First-principles data

When Cl6CrCsSn (P312) is calculated with r2SCAN+U+rVV10, the net spin moment is 0.0 μB/atom.
When Li2BaNpF8 (C2) is calculated with r²SCAN, the net spin moment is 0.2 μB/atom.
We ran r2SCAN+U on AgFeO8S2 (C2/m) and found that its net spin moment is 0.0 μB/atom.
We ran PBEsol on Mo5ReSi2 (P4mm) and found that its net spin moment is 0.0 μB/atom.
When the (10-10) CuGaMn surface (P-62m) (t_film = 14.1 Å) is calculated with PBEsol, the net spin moment is 1.1 μB/atom.
When GaGd3O (Pm-3m) is calculated with r²SCAN, the net spin moment is 0.0 μB/atom.
We ran PBEsol on Co3Ni3Pt2 (R3m) and found that its net spin moment is 0.9 μB/atom.
We ran PBEsol on MnNi12Sb3 (P4/mmm) (remark: the magnetic order is undecided) and found that its net spin moment is 0.0 μB/atom.